We ran r²SCAN+rVV10 on monoclinic NpPd2Rb2Se4 [C2/m] and found that its average Bader charge of Rb is 0.79 e, its average Bader charge of Pd is 0.02 e, its average Bader charge of Np is 1.84 e and its average Bader charge of Se is -0.86 e. We ran rVV10 on InAl3N3Sb [P3m1] and found that its formation energy is -0.96 eV atom⁻¹. We ran r²SCAN on rhombohedral ZrSc2 [R32] and found that its optical dielectric constant (real part, 633 nm) is 0.07 and its ε2 at 633 nm is 25. When hole transport in trigonal InSiTe3 [P-31m] is calculated with r²SCAN with spin–orbit coupling (remark: The undoped crystal's own electrons and holes change the coefficient by 10 μV/K or more up to 10¹⁸ per cm³ at 600 K and up to 10¹⁹ at 900 K, and the second set's often at heavier doping and lower temperature too. Those values, of which some even have their sign reversed, hang on the gap, and on giving electrons and holes the same relaxation time. r2SCAN usually makes a gap too narrow. HSE06 gives these bands a gap of 0.81 eV), the 300 K Seebeck coefficient when doped to 1e+18 carriers per cubic centimeter is 397 uV/K, the 300 K Seebeck coefficient when doped to 1e+19 carriers per cubic centimeter is 219 uV/K, the 300 K Seebeck coefficient when doped to 1e+20 carriers per cubic centimeter is 119 uV/K and the 300 K Seebeck coefficient when doped to 1e+21 carriers per cubic centimeter is 71 uV/K.